DFT results

Formula, Space group, Theory, ħω_max [meV]
TaW3, Immm, r2SCAN meta-GGA, 27
NdPdGe2, Cmcm, r2SCAN meta-GGA, 31